DFT results

| Formula | Symmetry | Method | Remark | Total magnetic moment per formula unit [μB] |
|---|---|---|---|---|
| Co₃Zr₃Si | C2/m, monoclinic | r2SCAN | - | 0.00 |
| HgCrF6 | R-3 | optPBE-vdW | other calculations of this phase find no net moment | 2.0 |
| NiScAs | F-43m, cubic | PBE | - | 0.00 |
| Ti₁₁Ba₂O₂₄ | P1, triclinic | r2SCAN | - | 0.00 |
| Fe₁₁CaO₁₆ | C222, orthorhombic | r²SCAN+U | - | 28.0 |
| Mg₆B₂N | P-6m2, hexagonal | r2SCAN | - | 0.00 |
| Al₃Co₄Ge | Pmmm, orthorhombic | rVV10 | other calculations of this phase find no net moment | 1.49 |
| CoCuF₄ | Immm, orthorhombic | MGGAC | another spin order may be lower | 1.00 |
| TiGaBiSrO₆ | R3, rhombohedral | r²SCAN+U | - | 0.00 |
| HgF₃ | Pm-3m, cubic | PBE | - | 0.00 |
| Os2NbAl | Fm-3m | r2SCAN | - | 0.00 |
| Pd2PtGa | P4/mbm | r2SCAN | - | 0.00 |